Calculated properties

## Dy₃Er₃Pb₂B₂ in Pmmm
r²SCAN, with independent particles results
optical constant k of the film at 365 nm: 3.17
refractive index n of the film at 365 nm: 3.38